Computed values

raspite (PbWO4) (P21/c, no. 14); r²SCAN; ⟨V_Bader⟩(Pb): 22.0 Å^3; ⟨V_Bader⟩(W): 9.1 Å^3; ⟨V_Bader⟩(O): 15.0 Å^3
Gd3YO6 (Cmc21, no. 36); r²SCAN; ⟨V_Bader⟩(Gd): 14.7 Å^3; ⟨V_Bader⟩(Y): 13.8 Å^3; ⟨V_Bader⟩(O): 14.8 Å^3
TaNi4B2 (Cmmm); r²SCAN; ⟨V_Bader⟩(Ta): 11.7 Å^3; ⟨V_Bader⟩(Ni): 10.2 Å^3; ⟨V_Bader⟩(B): 8.2 Å^3
K2Po5 (C2/m, no. 12); r²SCAN+rVV10; ⟨V_Bader⟩(K): 23.5 Å^3; ⟨V_Bader⟩(Po): 46.6 Å^3
NbCo9Al2 (P4/mmm, no. 123); r²SCAN; ⟨V_Bader⟩(Nb): 12.7 Å^3; ⟨V_Bader⟩(Co): 13.1 Å^3; ⟨V_Bader⟩(Al): 5.5 Å^3
Ni5Rh6Ir (Cmmm, no. 65); r²SCAN; ⟨V_Bader⟩(Ni): 10.4 Å^3; ⟨V_Bader⟩(Rh): 14.1 Å^3; ⟨V_Bader⟩(Ir): 15.3 Å^3
AuZn11In (C2/m, no. 12); r²SCAN; ⟨V_Bader⟩(Au): 21.7 Å^3; ⟨V_Bader⟩(Zn): 14.8 Å^3; ⟨V_Bader⟩(In): 23.3 Å^3
PdPtB (P2/m); r²SCAN; ⟨V_Bader⟩(Pd): 15.1 Å^3; ⟨V_Bader⟩(Pt): 17.6 Å^3; ⟨V_Bader⟩(B): 6.0 Å^3
C16H8BrClF3NO (P-1, no. 2); r²SCAN+rVV10; ⟨V_Bader⟩(C): 9.7 Å^3; ⟨V_Bader⟩(H): 6.4 Å^3; ⟨V_Bader⟩(O): 13.9 Å^3; ⟨V_Bader⟩(N): 16.4 Å^3; ⟨V_Bader⟩(Br): 32.6 Å^3; ⟨V_Bader⟩(Cl): 28.9 Å^3
Nb3B2As (P63/mmc); r²SCAN; ⟨V_Bader⟩(Nb): 12.9 Å^3; ⟨V_Bader⟩(B): 12.6 Å^3; ⟨V_Bader⟩(As): 20.1 Å^3
HgB4O7 (Pmn21); r²SCAN; ⟨V_Bader⟩(Hg): 17.2 Å^3; ⟨V_Bader⟩(B): 1.1 Å^3; ⟨V_Bader⟩(O): 10.9 Å^3
CaLaGa2 (Fm-3m); r²SCAN; ⟨V_Bader⟩(Ca): 14.8 Å^3; ⟨V_Bader⟩(La): 25.0 Å^3; ⟨V_Bader⟩(Ga): 31.5 Å^3